Computed values

crystal, space group, method, result
Fe₃NiP₄, Pm, DFT (r2SCAN), net magnetic moment 1.62 μB/formula unit
Sr₃Mn₂O₈, R3̄m, r2SCAN+U, total spin moment 0.00 μB/formula unit